DFT results

1. BiSbSTe2 [Cm, monoclinic]: MACE-MPA-0+D3(BJ) (machine-learned potential) unit cell volume (10 atoms) 300.6 Å³
2. VFeCo4Ga2 intermetallic [I41/amd, tetragonal]: r2SCAN unit cell volume 370.2 Å³, number of formula units Z 4
3. strontium copper tin selenide SrCu2SnSe4 [Ama2, orthorhombic]: PBE unit cell volume 825.2 Å³, number of formula units Z 4
4. zinc-blende SiGe [F-43m, cubic]: PBE unit cell volume 179.4 Å³, number of formula units Z 4
5. covellite CuS: r²SCAN0 unit cell volume 202.9 Å³, number of formula units Z 6
6. CdPb3SSe3 [Cm, monoclinic]: MACE-MPA-0 (machine-learned potential) unit cell volume (16 atoms) 443.3 Å³
7. alpha-Ta2C [P-3m1]: r²SCAN+rVV10 unit cell volume 41.13 Å³, number of atoms in the cell 3
8. MnV3O(OH)10·H2O [Pc, monoclinic]: r²SCAN+U+rVV10 unit cell volume 439.6 Å³, number of atoms in the cell 56
9. barium gallium selenide BaGa2Se4 [Cccm, orthorhombic]: BEEF-vdW unit cell volume (28 atoms) 858.5 Å³, volume per atom 30.66 Å³
10. Al3In intermetallic [Pm-3m, cubic]: revPBE unit cell volume (4 atoms) 77.51 Å³
11. alpha-GeTe [R3m, rhombohedral]: SCAN unit cell volume (hexagonal axes, 6 atoms) 158.4 Å³
12. gallium aluminum antimonide Ga3Al2Sb5 [I-4m2, tetragonal]: PBE unit cell volume 602.8 Å³, number of formula units Z 2, volume per atom 30.14 Å³
13. Ac4GeTe3 [Cmmm, orthorhombic]: PBEsol unit cell volume 570.4 Å³, number of atoms in the cell 16
14. barium tantalum sulfide BaTa2S6 [P-31m, trigonal]: r2SCAN unit cell volume 239.1 Å³, number of atoms in the cell 9, volume per atom 26.57 Å³
15. rubidium lithium magnesium selenide RbLiMgSe2 [I-4m2, tetragonal]: HSE06 unit cell volume (10 atoms) 264.1 Å³
16. CsSbF6 [R-3m, rhombohedral]: PBE unit cell volume (hexagonal axes) 498.5 Å³, number of atoms in the cell 24
17. ruthenium bismuth oxide RuBi6O12 [R-3, rhombohedral]: CHGNet 0.3.0 (machine-learned potential) unit cell volume (hexagonal axes, 57 atoms) 889.9 Å³
18. BaAu2SnTe4 [I222]: r²SCAN+rVV10 unit cell volume (16 atoms) 547.5 Å³, volume per atom 34.22 Å³
19. Ca4SeS3 [Pm-3m, cubic]: r2SCAN unit cell volume 191.0 Å³, number of formula units Z 1
20. LiIn2Al3S8 [R3m]: r²SCAN+rVV10 unit cell volume (hexagonal axes) 820.7 Å³, number of atoms in the cell 42, volume per atom 19.54 Å³
21. Zn4S2SeTe [I-42m, tetragonal]: PBEsol unit cell volume (16 atoms) 352.7 Å³
22. scandium iron phosphide ScFe6P4 [P-6m2, hexagonal]: r2SCAN unit cell volume (Z = 1) 131.6 Å³
23. CsCl-type GaCo: LDA unit cell volume 22.23 Å³, number of atoms in the cell 2, volume per atom 11.11 Å³
24. GeSi7 [R3m, rhombohedral]: PET-OMat-S (machine-learned potential) unit cell volume (hexagonal axes) 498.5 Å³, number of formula units Z 3